Simulation summary

TaPt6Zn (P4/mmm, No. 123)
functional: DFT-r2SCAN
cell volume V: 121.4 Å³
number of formula units Z: 1

CaBi2Te4 (R-3m, No. 166)
functional: r2SCAN+rVV10
cell volume V (hexagonal axes, Z = 3): 723.2 Å³

Sn2GeTe3 (P3m1, No. 156)
functional: DFT-r2SCAN
cell volume V: 187.2 Å³
number of formula units Z: 1

InB3P4 (P3m1)
functional: GFN1-xTB (tight binding)
cell volume V (8 atoms): 122.3 Å³
volume per atom: 15.29 Å³

Sc2YAlO6 (R3, No. 146)
functional: MACE-MPA-0 (machine-learned potential)
cell volume V (hexagonal axes): 346.7 Å³
number of formula units Z: 3
volume per atom: 11.56 Å³

Li2Ba2BeSi5O14 (C2, No. 5)
functional: DFT-r2SCAN
cell volume V (48 atoms): 586.1 Å³
volume per atom: 12.21 Å³

PbMgSeTe (P3m1)
functional: WC
cell volume V: 138.2 Å³
number of formula units Z: 1
volume per atom: 34.55 Å³

LiPbBr3 (P21/m, No. 11)
functional: DFT-PBEsol
cell volume V (Z = 2): 317.0 Å³

ScIrSi3 (I4mm, No. 107)
functional: DFT-r2SCAN
cell volume V (Z = 2): 161.9 Å³

alpha-quartz GeO2 (P3221, No. 154)
functional: DFT-PBE
cell volume V: 126.2 Å³
number of atoms in the cell: 9

KAuBr2 (R-3m, No. 166)
functional: optB88-vdW
cell volume V (hexagonal axes): 524.3 Å³
number of atoms in the cell: 12

NaTlB2Cl8 (R-3, No. 148)
functional: r2SCAN+rVV10
cell volume V (hexagonal axes, 36 atoms): 827.3 Å³
volume per atom: 22.98 Å³